Computed values

With r2SCAN, we obtain for HfZrIr2 (No. 63) a magnitude of CQ(Zr) of 14.1 MHz and a maximum zirconium nuclear quadrupole resonance (NQR) frequency of 4.12 MHz.
With r2SCAN, we obtain for CaPtZn2 (Cmcm) a magnitude of CQ(Zn) of 8.05 MHz and a maximum zinc nuclear quadrupole resonance (NQR) frequency of 2.27 MHz.
Calculations on C12H8F12I2N2 (No. 2) with r2SCAN+rVV10 yield a magnitude of CQ(I) of 2067 MHz and a maximum iodine nuclear quadrupole resonance (NQR) frequency of 620 MHz.
With r2SCAN, we obtain for Ba3ZrRuO7 (No. 107) a magnitude of CQ(Ru) of 94.5 MHz and a maximum ruthenium nuclear quadrupole resonance (NQR) frequency of 28.2 MHz.
Calculations on Mn4CoRu (No. 65) with r2SCAN yield a magnitude of CQ(Ru) of 18.6 MHz and a maximum ruthenium nuclear quadrupole resonance (NQR) frequency of 5.13 MHz.
Calculations on BaSr4Ga2 (Cmmm) with r2SCAN yield a magnitude of CQ(Ga) of 19.1 MHz and a maximum gallium nuclear quadrupole resonance (NQR) frequency of 9.56 MHz.
Calculations on ZrCuSi (No. 139) with r2SCAN yield a magnitude of CQ(Cu) of 9.50 MHz, a maximum copper nuclear quadrupole resonance (NQR) frequency of 4.86 MHz, a principal component of the electric field gradient at the silicon site of 1.67 ×10²¹ V/m² and an electric field gradient asymmetry η at the silicon nucleus of 0.00.
With r2SCAN+rVV10, we obtain for KBeGaCl4 (No. 11) a magnitude of CQ(Be) of 0.083 MHz, a maximum beryllium nuclear quadrupole resonance (NQR) frequency of 0.046 MHz, a principal component of the electric field gradient at the gallium site of -1.62 ×10²¹ V/m², an electric field gradient asymmetry η at the gallium nucleus of 0.79, a magnitude of CQ(Ga) of 6.70 MHz and a maximum gallium nuclear quadrupole resonance (NQR) frequency of 3.68 MHz.